DFT results

We ran HSE on tetragonal MgTaVO₆ [P4₂nm, no. 102] and found that its calculated band gap is 2.28 eV.